DFT results

With r2SCAN with HSE06 band edges, we obtain for oxygen on the nitrogen site in monoclinic MgGeN$_{2}$ [Cm, monoclinic] (lattice site 2a (0.44 0 0.8), host decomposition products as atomic reservoirs) a formation energy ΔE$_{f}$ with the Fermi level at the center of the bandgap of 0.60 eV. With r2SCAN with HSE06 band edges, we obtain for sulfur on the nitrogen site in triclinic WSrON$_{2}$ [P1, triclinic] (lattice site 1a (0.26 0.71 0.74), host decomposition products as atomic reservoirs) (remark: further charges may be stable) a formation energy ΔE$_{f}$ with the Fermi level at the center of the bandgap of 2.33 eV.